First-principles data

r2SCAN run on cubic TiNb3N4 in Pm-3m finished: absorptive part of the interband relative permittivity at 3 eV = 2.0, absorptive part of the interband relative permittivity at 5 eV = 5.4
r2SCAN run on tetragonal VCr2Ni9 in P4/mmm finished: number of electrons in occupied 3d states per V atom = 3.9, barycentre of the filled part of the V 3d band referenced to the Fermi energy = -2.93 eV, number of electrons in occupied 3d states per Cr atom = 5.1, barycentre of the filled part of the Cr 3d band referenced to the Fermi energy = -2.34 eV, number of electrons in occupied 3d states per Ni atom = 8.8, barycentre of the filled part of the Ni 3d band referenced to the Fermi energy = -2.25 eV
HSE06 run on tetragonal YCoAl5 in P4/mmm, +2% uniaxial strain along [100] finished: minimum optical phonon frequency ω_min at the Γ point (imaginary modes negative) = 152.7 cm⁻¹
r²SCAN+rVV10 run on BaTe2(100)/hexagonal MoTe2(0001) stack finished: work per unit area to separate the interface into two free surfaces = 0.31 J m-2, closest atomic contact across the interface = 3.19 Å, interface dipole potential = 0.13 eV
HSE06 run on orthorhombic C3H7CdCl2NO2 in Pna21 finished: computed bandgap = 5.80 eV
r²SCAN+SOC run on cubic WAl12 in Im-3, substitutional Pb on the W site, 1 in 4 finished: DOS within ~0.4 eV of EF = 0.293 states/eV per atom
r²SCAN+rVV10 run on monoclinic C20H12MnN2O4 in C2/c finished: electron density-of-states effective mass = 7.0 m0, Nc at 300 K = 4.6e+20 per cm³, CB1–CB2 separation within the CBM spin channel = 0.05 eV, effective mass of holes = 15 m0, hole density-of-states effective mass = 8.6 m0, effective density of states for holes at T = 300 K = 6.3e+20 per cm³
r²SCAN+rVV10 run on tetragonal Mg2Cd3TeS4 in I-4m2 finished: magnesium electric field gradient (Vzz) = 0.85 ×10²¹ V/m², Mg-site field-gradient asymmetry parameter = 0.03, abs(CQ) for Mg = 4.09 MHz, highest zero-field quadrupole resonance frequency of the Mg nuclei = 1.23 MHz, tellurium electric field gradient (Vzz) = 17.0 ×10²¹ V/m², Te-site field-gradient asymmetry parameter = 0.00
r²SCAN+U+rVV10 run on rhombohedral LiTl2MoCl6 in R-3m finished: energy offset ΔE to the next same-spin valence band = 0.00 eV
HSE06 run on Na3Ni(CO3)(PO4) in P21/m finished: computed Eg (direct) = 5.63 eV
SevenNet-0 (machine-learned potential) run on trigonal Pb2HgSSe2 in P3m1 finished: minimum optical phonon frequency ω_min at the Γ point (imaginary modes negative) = 11.49 cm⁻¹
r²SCAN+rVV10 run on rhombohedral Tl2Cu3NpF12 in R-3m, Mössbauer signal from 237Np nuclei finished: Np isomer shift relative to NpAl2 = -7 mm/s